We ran MACE-MPA-0 (machine-learned potential) on AgInTe2 [R3m] and found that its conventional cell volume (hexagonal axes) is 422.2 Å³ and its number of atoms in the cell is 12. When NbMoO2 [P21/c, no. 14] is calculated with r²SCAN, the conventional cell volume is 807.7 Å³ and the number of formula units Z is 16. We ran MS2 on ZrIn3 [I4/mmm, no. 139] and found that its conventional cell volume is 175.3 Å³, its number of atoms in the cell is 8 and its volume per atom is 21.91 Å³. We ran PET-MAD-S 1.6 (machine-learned potential) on SnCd2F6 [Cmmm] and found that its conventional cell volume (36 atoms) is 504.3 Å³ and its volume per atom is 14.01 Å³. We ran r2SCAN+rVV10 on NiPdIn2 [Fm-3m, no. 225] and found that its conventional cell volume is 258.4 Å³ and its number of atoms in the cell is 16. When Ti3Ru [Immm] is calculated with BEEF-vdW, the conventional cell volume (Z = 2) is 126.3 Å³. When C11H12Cl4CuN2 [C2/c, no. 15] is calculated with r2SCAN+rVV10, the conventional cell volume (120 atoms) is 1369 Å³. When ScOBr (scandium oxide bromide) [Pmmn, no. 59] is calculated with r2SCAN+rVV10, the conventional cell volume (Z = 2) is 120.8 Å³.